In2GeF4 in I4/mmm, no. 139 by LDA => conventional cell volume 219.2 Å³, number of atoms in the cell 14, volume per atom 15.66 Å³
In2AlBSb4 in Cm, no. 8 by PET-OMAD-S (machine-learned potential) => conventional cell volume 454.0 Å³, number of atoms in the cell 16
NaAu2Cl3 in I4/mmm, no. 139 by PET-OMat-S (machine-learned potential) (remark: doubtful: it relaxed to a cell whose proportions differ from the given one's by over 8%) => conventional cell volume 349.3 Å³, number of atoms in the cell 12
Hg6SeTe5 in P3m1, no. 156 by LDA => conventional cell volume 395.2 Å³, number of atoms in the cell 12
ThOsO4F4 in F-43m, no. 216 by r2SCAN+rVV10 => conventional cell volume 1150 Å³, number of formula units Z 4
ZrCu2Ga in Fm-3m by rMS-RPBEl => conventional cell volume (Z = 4) 237.7 Å³
PtAgCuAl in Pmmm, no. 47 by r2SCAN => conventional cell volume 57.60 Å³, number of formula units Z 1, volume per atom 14.40 Å³
Nb3Mo3PbGe in R3, no. 146 by HSE06 => conventional cell volume (hexagonal axes, 24 atoms) 402.1 Å³
ZnIn2Se4 in P-42m, no. 111 by PBEsol => conventional cell volume (Z = 1) 185.9 Å³, volume per atom 26.56 Å³
IrCoPbO6 in P-31m by r2SCAN => conventional cell volume (Z = 2) 206.8 Å³
MgPtPd2 in P4/mmm, no. 123 by PBEsol => conventional cell volume (4 atoms) 59.66 Å³, volume per atom 14.92 Å³
CuNi4O5 in C2/m, no. 12 by r2SCAN+U => conventional cell volume 185.4 Å³, number of formula units Z 2
Co2ZnSi in P4/mmm, no. 123 by PBEsol => conventional cell volume (Z = 1) 43.22 Å³
Mn2FeAl3 in P4/mmm, no. 123 by PBEsol => conventional cell volume 72.91 Å³, number of atoms in the cell 6
TaVRu2 in P4/mmm, no. 123 by PBEsol => conventional cell volume (Z = 1) 57.25 Å³
Ca2ZrTiO6 in Pmm2, no. 25 by rigid-ion Morse (force field) (remark: doubtful: it relaxed to a cell whose proportions differ from the given one's by over 8%) => conventional cell volume 128.7 Å³, number of atoms in the cell 10, volume per atom 12.87 Å³
MnCo5Sb in P4/mmm, no. 123 by HSE06 (remark: doubtful) => conventional cell volume (Z = 1) 101.8 Å³, volume per atom 14.55 Å³
V2CrMn in Fm-3m, no. 225 by r2SCAN => conventional cell volume (16 atoms) 190.0 Å³
orthorhombic perovskite KCaF3 by r2SCAN => conventional cell volume (Z = 4) 330.2 Å³
Mo10AlSn in C2/m, no. 12 by SCAN+rVV10 => conventional cell volume (Z = 2) 377.8 Å³
La6NiAu2 in P21/c, no. 14 by r2SCAN => conventional cell volume (Z = 2) 568.6 Å³
Ga2Te3 in C2221, no. 20 by r2SCAN+rVV10 => conventional cell volume (20 atoms) 618.6 Å³
NaSnFBr2 in P4/mmm by PBE => conventional cell volume (Z = 1) 159.9 Å³
Li4Y3BiSe8 in R-3m, no. 166 by r2SCAN => conventional cell volume (hexagonal axes, 48 atoms) 1129 Å³, volume per atom 23.53 Å³
Mo3Co2Si3 in Pm by r2SCAN => conventional cell volume 596.6 Å³, number of formula units Z 6
tetragonal perovskite RbTaO3 by MACE-MPA-0 (machine-learned potential) => conventional cell volume (Z = 1) 68.84 Å³
Ba3Ca5Cd2 in P1 by PBEsol => conventional cell volume (10 atoms) 398.7 Å³
Mn3Co5 in Pmm2 by PBEsol (remark: doubtful) => conventional cell volume 81.33 Å³, number of formula units Z 1, volume per atom 10.17 Å³
Li2UMo2O10 in P-1 by r2SCAN => conventional cell volume (15 atoms) 228.0 Å³
AgS2 in Pa-3 by r2SCAN => conventional cell volume 238.1 Å³, number of atoms in the cell 12
LiAlSe2 in Pna21, no. 33 by r2SCAN => conventional cell volume 372.6 Å³, number of formula units Z 4
TaVFe2Sb2 in Pm, no. 6 by r2SCAN => conventional cell volume (24 atoms) 402.0 Å³, volume per atom 16.75 Å³